First-principles data

## C2 Ta2 Zr1 in #71
r²SCAN results
cell volume V (Z = 2): 139.5 Å³
volume per atom: 13.95 Å³

## As2 Ge1 Mg1 in #33
GGA-PBEsol results
cell volume V (Z = 4): 394.6 Å³

## Fe2NiSi in Fm-3m
OFR2 results
cell volume V (Z = 4): 168.5 Å³

## Mo1 Ru6 W1 in #187
GGA-PBEsol results
cell volume V (8 atoms): 110.6 Å³

## 1T-HfSe2 in P-3m1
PET-OMAD-S+D3(BJ) (machine-learned potential) results
cell volume V (Z = 1): 67.57 Å³
volume per atom: 22.52 Å³

## La2 Ni2 O5 in #44
r²SCAN+U results
cell volume V: 243.5 Å³
number of formula units Z: 2

## Cu14 Ga1 Ge1 in #38
r²SCAN results
cell volume V (Z = 2): 380.8 Å³
volume per atom: 11.90 Å³

## CsRu4Si2As2 in P4/mmm
r²SCAN results
cell volume V: 171.3 Å³
number of atoms in the cell: 9

## Mg1 Rh3 Y2 in #164
GGA-PBEsol results
cell volume V (Z = 2): 213.8 Å³

## Lu3 Ni5 O12 in #230
r²SCAN+U results
cell volume V (160 atoms): 1760 Å³

## Br2 Cl1 Cs1 Hg1 in #123
r²SCAN results
cell volume V: 167.4 Å³
number of atoms in the cell: 5
volume per atom: 33.48 Å³

## Au4CuIn in C2/m
HSE results
cell volume V (Z = 2): 207.8 Å³

## In12 La4 Pd1 in #229
r²SCAN results
cell volume V: 883.7 Å³
number of formula units Z: 2

## N2 Ru1 Sr2 in #139
MACE-MPA-0 (machine-learned potential) results
cell volume V: 194.2 Å³
number of formula units Z: 2

## Cl2 K5 P1 S4 in #38
r²SCAN results
cell volume V (Z = 2): 736.6 Å³

## Cd1 Se2 Zn1 in #166
GGA-PBE results
cell volume V (hexagonal axes): 257.6 Å³
number of formula units Z: 3

## Hf1 Mg1 N2 in #141
HSE results
cell volume V: 178.4 Å³
number of atoms in the cell: 16

## Ag3 Bi1 Te4 in #12
r²SCANh results
cell volume V (Z = 2): 445.8 Å³

## S1 Se1 Sn2 in #26
r²SCAN+rVV10 results
cell volume V: 207.6 Å³
number of formula units Z: 2

## Ga4AlN4As in I-4m2
rev-vdW-DF2 results
cell volume V: 265.1 Å³
number of formula units Z: 2

## As1 Hf1 La1 O6 in #13
r²SCAN+rVV10 results
cell volume V: 920.2 Å³
number of formula units Z: 8

## spinel CdIn2O4 in Fd-3m
GGA-PBE results
cell volume V: 812.6 Å³
number of formula units Z: 8

## Hg2 Pb3 S1 Se4 in #160
GGA-PBEsol results
cell volume V (hexagonal axes): 989.5 Å³
number of atoms in the cell: 30
volume per atom: 32.98 Å³

## Sc2N in P-3m1
HSE results
cell volume V: 48.31 Å³
number of atoms in the cell: 3

## Co4 Fe1 Zr1 in #216
SevenNet-0 (machine-learned potential) results
cell volume V (Z = 4): 306.2 Å³

## Co1 In1 Se3 Ti1 in #11
r²SCAN results
cell volume V (Z = 2): 274.9 Å³

## Ag1 Ga1 O1 S1 in #156
SevenNet-l3i5 (machine-learned potential) results
cell volume V: 67.12 Å³
number of atoms in the cell: 4

## Cs2 Hf1 K2 S4 in #21
HSE results
cell volume V: 831.9 Å³
number of formula units Z: 2

## C3 Cd4 Ti5 in #166
r²SCAN results
cell volume V (hexagonal axes, Z = 3): 542.5 Å³

## Pb1 Y1 in #63
GGA-PBEsol results
cell volume V (8 atoms): 224.6 Å³
volume per atom: 28.07 Å³

## Br4 Cl2 Cs2 La1 Na1 in #139
r²SCAN results
cell volume V: 738.5 Å³
number of formula units Z: 2

## Co3 Cr1 in #139
r²SCAN results
remark: doubtful
cell volume V (Z = 2): 86.83 Å³